formula & space group & functional & remark & result \\
\hline
NaHoO₂ & R-3m, no. 166 & optB86b-vdW & - & cell volume (hexagonal axes) 163.7 Å³; number of atoms in the cell 12; volume per atom 13.64 Å³ \\
Cs₂Ca₂SbBi & P4mm, no. 99 & SevenNet-0 (machine-learned potential) & doubtful: it relaxed to a cell whose proportions differ from the given one's by over 8% & cell volume (6 atoms) 274.5 Å³; volume per atom 45.74 Å³ \\
Ca₃Cr₂Si₃O₁₂ garnet & - & PBEsol, at 300 K with vibrations, on the crystal relaxed again in that & - & cell volume (Z = 8) 1734 Å³ \\
InAuAs2 & P-1 & PET-MAD-S 1.6 (machine-learned potential) & doubtful: it relaxed to a cell whose proportions differ from the given one's by over 8% & cell volume (Z = 1) 90.38 Å³; volume per atom 22.59 Å³ \\
UReB₄ & Cmmm, no. 65 & r²SCAN & - & cell volume 247.4 Å³; number of formula units Z 4 \\
ordered Ta₀.₅Nb₀.₅Cr₂ & I-4m2, no. 119 & MS-PBEl & - & cell volume 162.4 Å³; number of atoms in the cell 12 \\
In₂TeS & Pmn2₁, no. 31 & GGA-PBEsol & doubtful: it relaxed to a cell whose proportions differ from the given one's by over 8% & cell volume 219.5 Å³; number of formula units Z 2; volume per atom 27.44 Å³ \\
Fe₂Pd₃Au & P4/mmm, no. 123 & HSE & - & cell volume (Z = 1) 90.81 Å³ \\
Ba₂InTeSe₅ & Cmc2₁, no. 36 & r2SCAN+rVV10 & - & cell volume 1094 Å³; number of formula units Z 4 \\
Li₅NbO₅ & C2/m, no. 12 & vdW-DF-cx & - & cell volume 218.7 Å³; number of atoms in the cell 22; volume per atom 9.940 Å³ \\
Ca₂CuO₃ & Immm, no. 71 & PBEsol, at 300 K with vibrations, on the crystal relaxed again in that & - & cell volume 148.9 Å³; number of formula units Z 2 \\
MgRhCu₂ & P4/mmm, no. 123 & r²SCAN & - & cell volume 52.91 Å³; number of atoms in the cell 4 \\